DFT results

formula; space group; method; total spin moment per formula unit [μB]
Cs2Na2ZrTe4; C222; r2SCAN+rVV10; 0.00